crystal, symmetry, functional, remark, result
orthorhombic SnSiGe₂, #25, MACE-MPA-0 (machine-learned potential), -, unit cell volume 200.8 Å³; number of formula units Z 2; volume per atom 25.10 Å³
trigonal Ba₂NiAg₃Si₂, #156, r2SCAN, -, unit cell volume (8 atoms) 190.9 Å³
tetragonal Y₂Zn₂Se₅, #137, r2SCAN+rVV10, -, conventional cell volume (18 atoms) 431.5 Å³; volume per atom 23.97 Å³
monoclinic Sb₄S₃Se₃, #10, LDA, -, conventional cell volume 252.6 Å³; number of formula units Z 1
triclinic Eu₂CuGe₄O₁₂, #2, r2SCAN, -, unit cell volume 258.0 Å³; number of formula units Z 1
rhombohedral Sr₂NBr, #166, PBE, -, "cell volume V (hexagonal axes, Z = 3) 300.0 Å³; volume per atom 25.00 Å³"
orthorhombic La₄NiAl₃, #25, HSE06, -, volume of the conventional unit cell (Z = 1) 222.5 Å³
monoclinic RbBiGeSe₃, #11, r2SCAN+rVV10, -, cell volume V 375.8 Å³; number of formula units Z 2
K2TlLaCl6, P21/c, r2SCAN+rVV10, -, volume of the unit cell 639.4 Å³; number of atoms in the cell 20
trigonal AgGaS₂, #156, r2SCAN, -, conventional cell volume (4 atoms) 75.51 Å³; volume per atom 18.88 Å³
orthorhombic Y₃Rh₂ZnAu₂, #40, r2SCAN, -, cell volume V 658.5 Å³; number of atoms in the cell 32
NaErF4, I41/amd, r2SCAN, -, unit cell volume (Z = 4) 303.1 Å³
tetragonal Ca₂ZnO₂Cl₂, #139, PBE, -, volume of the unit cell 237.3 Å³; number of formula units Z 2; volume per atom 16.95 Å³
trigonal ordered InP₀.₇₅As₀.₂₅, #156, PET-MAD-S 1.6 (machine-learned potential), -, unit-cell volume 211.0 Å³; number of atoms in the cell 8
Al2Pt, I4/mcm, LDA, -, unit-cell volume (12 atoms) 189.7 Å³
orthorhombic Hf₈TeSeS₂, #44, r2SCAN, -, unit cell volume 498.3 Å³; number of formula units Z 2
Li3Sr3Al2P2, R3m, r2SCAN, -, cell volume (hexagonal axes) 720.6 Å³; number of formula units Z 3
LiAlH4, I41/a, r2SCAN+rVV10, -, unit cell volume (Z = 4) 210.7 Å³; volume per atom 8.780 Å³
orthorhombic GeSe₂, #43, MACE-MPA-0 (machine-learned potential), -, cell volume V (Z = 24) 2263 Å³
CaCu5-type GdCo₅, -, PBE, -, unit cell volume (Z = 1) 83.22 Å³
orthorhombic Sr₃Fe₂O₅, #71, r2SCAN, -, cell volume (20 atoms) 289.0 Å³
monoclinic CuCl₃, #12, rVV10, not the ground state, unit cell volume (16 atoms) 355.1 Å³
orthorhombic Zn₃HgSSe₂Te, #25, HSE06, -, cell volume 201.4 Å³; number of formula units Z 1
cubic Y₃Tl, #221, LDA, -, unit cell volume (4 atoms) 105.0 Å³